TiSiC2 in P-4m2, -1% uniaxial strain along [001]; DFT-r2SCAN; lowest optical phonon frequency at Γ (imaginary shown as negative) 152.4 cm^-1
LaAuGe2 in R-3m; HSE12s; lowest optical phonon frequency at Γ (imaginary shown as negative) 91.06 cm^-1
Pt2NiGa in P4/mmm; DFT-HSE06 (remark: doubtful: the run may have ended in a false, metastable or unconverged electronic or spin state); lowest optical phonon frequency at Γ (imaginary shown as negative) 87.38 cm^-1
PH4Br in P4/nmm, [100], [001] shear strain component = +1.5%; MACE-MPA-0+D3(BJ) (machine-learned potential); lowest optical phonon frequency at Γ (imaginary shown as negative) 70.71 cm^-1
SrPt2Ga3 in P6/mmm; DFT-PBEsol; lowest optical phonon frequency at Γ (imaginary shown as negative) 33.17 cm^-1
Li5PS in P4/mmm; DFT-PBEsol; lowest optical phonon frequency at Γ (imaginary shown as negative) 166.7 cm^-1; average high-frequency dielectric constant 5.825; directionally averaged long-wavelength refractive index 2.413; signed birefringence (n_ε − n_ω) -0.012
FeCuZn6 in P4/mmm; DFT-r2SCAN (remark: not the ground state); lowest optical phonon frequency at Γ (imaginary shown as negative) 105.6 cm^-1
Sc2Ag3 in I4/mmm; DFT-PBEsol; lowest optical phonon frequency at Γ (imaginary shown as negative) 92.66 cm^-1